- MgV4O10 [P-1]: harmonic phonons (r2SCAN+U, with PBEsol+U's Born charges) lowest optical phonon at Γ (negative if imaginary) by r2SCAN+U 64 cm⁻¹, highest phonon at Γ without the LO shift by r2SCAN+U 1010 cm⁻¹, lowest phonon among the waves that double the cell (negative if imaginary) by r2SCAN+U 23 cm⁻¹, most imaginary phonon (negative, or 0 if there is none) by r2SCAN+U 0 cm⁻¹, top of the phonon spectrum by r2SCAN+U 1060 cm⁻¹, mean phonon frequency by r2SCAN+U 408 cm⁻¹